Simulation summary

Crystal; Space group; Case; Functional; Remark; Energy of formation [eV]
TaWMo2S8; Pmm2; neutral W-on-S antisite (next to 1 Mo and 2 W), 24-atom cell, from the pure elements; DFT-LDA; doubtful: it includes the strain energy of another functional's geometry; 5.1
monoclinic K2TaNbO6; Pm; neutral vacancy on the O sublattice (V_{O}) (site 5 of 5), 30-atom cell, from the pure elements; SevenNet-0+D3(BJ) (machine-learned potential); -; 4.9
LiTi3S6; P-3m1; neutral Ti-on-Li antisite, 40-atom cell, from the pure elements; PET-OMAD-S (machine-learned potential); doubtful: it includes the strain energy of another functional's geometry; 0.1
Ge7Si3; R3m; neutral Ge vacancy (site 7 of 7), 30-atom cell, Si-rich; DFT (PBEsol); doubtful: it includes the strain energy of another functional's geometry; 2.7
delafossite AgScO2; R-3m; neutral Ag vacancy, Ag-rich; DFT (r2SCAN); -; 1.8
LiPbOI; C2/m; neutral I interstitial, 24-atom cell, from the pure elements; DFT (PBE); -; 1.1
spinel magnesium thioaluminate; -; neutral antisite Al on the Mg sublattice (Al_{Mg}), 28-atom cell, from the pure elements; DFT (r2SCAN); -; 2.2
monoclinic Ge9Si7; Pm; neutral vacancy on the Ge sublattice (V_{Ge}) (site 5 of 9), 32-atom cell, Ge-rich; DFT (PBEsol); doubtful; 2.3